{"formula": "KCu2S2", "sg": "I4/mmm", "xc": "r²SCAN+rVV10, from the optical spectrum", "plasma energy of the free electrons [eV]": 2.60}